First-principles data

| formula | space group | system | functional | remark | result |
|---|---|---|---|---|---|
| Hf2VAu | P4/mmm | - | mBEEF | - | average Fermi velocity 3.549 10⁵ m/s |
| In3Ga | Pm-3m | - | DFT-r2SCAN | doubtful | average Fermi velocity 11.40 10⁵ m/s |
| intermetallic Pd3Rh | Pm-3m | - | DFT-PBEsol | doubtful | average Fermi velocity 2.612 10⁵ m/s |
| indium monobismuthide | P-6m2 | uniaxial [0001] strain of -1% | DFT-PBEsol | - | average Fermi velocity 9.881 10⁵ m/s; uniaxial stress σ (positive in tension) -0.298 GPa |